Compound; Space group; Theory; Mean plasma frequency [eV]
Sc3SiC3; Cmcm; r2SCAN, from the Fermi surface; 2.53
MgAlB4; P6/mmm; r2SCAN, from the Fermi surface; 6.26
HfTaAs; Pnma; r2SCAN, from the Fermi surface; 3.30
hafnium indium carbide MAX phase; -; r2SCAN, from the Fermi surface; 4.21